| compound | symmetry | functional | λep | conduction-electron mean free path at room temperature [nm] |
|---|---|---|---|---|
| Mo2NiRh | Pmm2 | r2SCAN | 0.413 | 5.413 |